## LiMg2Ni5B (I4mm)
DFT (r2SCAN) results
volume of the conventional unit cell: 206.3 Å³
number of atoms in the cell: 18

## CsLiAgF6 (P-31c)
PET-MAD-S 1.6 (machine-learned potential) results
volume of the conventional unit cell (18 atoms): 321.0 Å³

## GeWO5 (Pmm2)
DFT-PBEsol results
volume of the conventional unit cell (Z = 2): 170.1 Å³
volume per atom: 12.15 Å³

## spinel Yb2CdS4
rev-vdW-DF2 results
volume of the conventional unit cell (Z = 8): 1373 Å³